Computed values

- GaB₃P₄ (Cm): PET-MAD-S 1.6 (machine-learned potential) unit cell volume 216.3 Å³, number of formula units Z 2
- BTe (Fmm2): vdW-DF3-opt1 unit cell volume (Z = 8) 336.9 Å³
- SrLaAgIn (F-43m): DFT (r2SCAN) unit cell volume (Z = 4) 486.9 Å³, volume per atom 30.43 Å³
- Sr2CdBi2 (Cmc21): r2SCAN+rVV10 unit cell volume 698.4 Å³, number of formula units Z 4
- InAg (P6₃/mmc): DFT (r2SCAN) unit cell volume 90.87 Å³, number of atoms in the cell 4, volume per atom 22.72 Å³
- HfZrNi₃ (Cmc2₁): N12 unit cell volume (Z = 4) 295.1 Å³, volume per atom 14.76 Å³
- Ta2V2Si4SbP3 (I4mm): BEEF-vdW unit cell volume 363.4 Å³, number of atoms in the cell 24
- HfTiV₂O₈ (Imm2): r2SCAN+D3(BJ)-ATM unit cell volume 255.3 Å³, number of formula units Z 2